Calculated properties

- IrRhSnZn (F-43m): AM05 cell volume 238.4 Å³, number of formula units Z 4, volume per atom 14.90 Å³
- zinc arsenide (P42/nmc): HSE06+D3 unit cell volume (Z = 8) 786.4 Å³
- TaCo2Ni (Pmm2): PET-OMat-S (machine-learned potential) unit cell volume (Z = 1) 49.97 Å³, volume per atom 12.49 Å³
- CrPd2Ag (P4/mmm): PET-OMat-S (machine-learned potential) conventional cell volume 62.54 Å³, number of formula units Z 1, volume per atom 15.63 Å³